First-principles data

compound; symmetry; system; functional; result
Mg₂Al₃TiS₈; No. 166; -; r2SCAN; "rms displacement along one axis at 298 K (Mg) 0.096 Å; rms displacement along one axis at 298 K (Al) 0.095 Å; rms displacement along one axis at 298 K (Ti) 0.092 Å; rms displacement along one axis at 298 K (S) 0.090 Å"
ZnBeTe₂; No. 31; T = 600 K; r2SCAN+rVV10; "median free path (heat carriers) 130 nm; median speed (heat carriers) 2.2 km/s; median lifetime (heat carriers) 53 ps"
Rb₂SrNiF₆; No. 225; -; r2SCAN+U; "electron density of states mass 43 m_e; effective density of conduction states at 300 K 7.2e+21 per cm³; distance to the next conduction band of its spin 0.00 eV; hole mass 44 m_e; hole density of states mass 39 m_e; effective density of valence states at 300 K 6.1e+21 per cm³"
Ca₅Ir₃O₁₂; No. 189; Pb_Ir center, 1-in-6 replacement; PBEsol; substitution energy 0.24 eV